First-principles data

Q: What does DFT (PBE) give for Cs$_2$Hg$_6$S$_7$ [P4$_2$nm]?
A: The volume of the conventional unit cell (Z = 2) is 874.8 Å³.

Q: What does PET-OMAD-S (machine-learned potential) give for Ga$_4$NP$_2$Bi [Pmm2]?
A: The unit cell volume is 159.0 Å³, the number of formula units Z is 1 and the volume per atom is 19.87 Å³.

Q: What does DFT (PBEsol) give for In2TlAl2Sb5 [Imm2]?
A: The cell volume V (20 atoms) is 653.6 Å³.

Task: estimate the SevenNet-l3i5 (machine-learned potential) result for Sr4In6O12S [I-43m].
Answer: unit cell volume 1066 Å³ and number of formula units Z 2

Task: estimate the PBE+D3(BJ) result for Mg$_2$CdCl$_6$ [C2/m].
Answer: cell volume V (Z = 2) 415.7 Å³

Q: What does DFT (PBEsol) give for Rh$_6$CoCuGa$_8$ [I4/mmm]?
A: The unit cell volume is 421.3 Å³ and the number of formula units Z is 2.

Task: estimate the DFT (PBEsol) result for Au4NiIn2Sn [Pmm2].
Answer: unit-cell volume 152.2 Å³ and number of formula units Z 1

Q: What does DFT (PBE) give for Sr$_3$Ga$_3$SiGe$_2$H$_3$ [R3]?
A: The volume of the conventional unit cell (hexagonal axes, Z = 3) is 710.3 Å³.

Task: estimate the SevenNet-l3i5+D3(BJ) (machine-learned potential) result for anti-Ruddlesden-Popper Sr4Sb2O [I4/mmm].
Answer: unit cell volume 417.7 Å³ and number of atoms in the cell 14

Task: estimate the DFT (r2SCAN) result for KCaIrH$_6$ [P3m1].
Answer: cell volume V 118.6 Å³ and number of formula units Z 1

Task: estimate the r2SCAN-L result for PaCu2Ga2 [I4/mmm].
Answer: conventional cell volume (10 atoms) 169.2 Å³

Task: estimate the DFT (r2SCAN) result for KAgPdF$_6$ [I$\bar{4}$].
Answer: volume of the unit cell (18 atoms) 265.7 Å³

Task: estimate the DFT (r2SCAN) result for Ce$_4$Si$_3$S$_{12}$ [R3c].
Answer: unit-cell volume (hexagonal axes, 114 atoms) 2584 Å³

Q: What does PBE+U give for KLaZrTiO$_6$ [P2/m]?
A: The unit cell volume is 133.1 Å³ and the number of atoms in the cell is 10.

Q: What does DFT (r2SCAN) give for MgO$_4$ [P2/m]?
A: The cell volume is 56.01 Å³ and the number of atoms in the cell is 5.

Task: estimate the DFT (r2SCAN) result for Zr6C5As2 [P-3m1].
Answer: unit-cell volume (13 atoms) 191.8 Å³

Q: What does DFT (r2SCAN) give for Ir$_8$AgAu [P2/m]?
A: The unit-cell volume is 147.4 Å³ and the number of formula units Z is 1.

Q: What does DFT (r2SCAN) give for CsSrF$_3$ [R$\bar{3}$c]?
A: The cell volume V (hexagonal axes, 30 atoms) is 643.2 Å³.

Task: estimate the PET-OMat-S (machine-learned potential) result for NbTa$_2$ [P$\bar{3}$m1].
Answer: conventional cell volume (Z = 1) 54.89 Å³

Q: What does mBEEF give for Ta$_2$CoSi$_2$ [Immm]?
A: The unit cell volume is 135.1 Å³ and the number of formula units Z is 2.

Q: What does hybrid DFT (HSE06) give for Ta$_2$W [P4/nmm]?
A: The volume of the unit cell is 103.8 Å³, the number of formula units Z is 2 and the volume per atom is 17.30 Å³.

Task: estimate the r2SCAN+rVV10 result for RbPt$_2$Sb$_2$ [I4/mmm].
Answer: unit cell volume 269.4 Å³, number of formula units Z 2 and volume per atom 26.94 Å³

Q: What does r2SCAN+rVV10 give for MgPt [Fm$\bar{3}$m]?
A: The cell volume (8 atoms) is 144.0 Å³.

Q: What does CHGNet 0.3.0 (machine-learned potential) give for A15 V3Si [Pm-3n]?
A: The unit cell volume is 104.1 Å³ and the number of atoms in the cell is 8.